DFT results

Q: What does r2SCAN+rVV10 give for Eu6N3Br2F [P-3m1]?
A: The conventional cell volume (Z = 1) is 242.9 Å³.

Q: What does DFT (r2SCAN) give for YIn₄N₅ [No. 31]?
A: The conventional cell volume (Z = 8) is 1238 Å³.

Q: What does DFT (r2SCAN) give for W2MoCrC4 [Cm]?
A: The conventional cell volume (Z = 4) is 318.5 Å³.

Q: What does DFT (r2SCAN) give for NaLa₂C₃O₉F [No. 187]?
A: The conventional cell volume is 194.9 Å³ and the number of formula units Z is 1.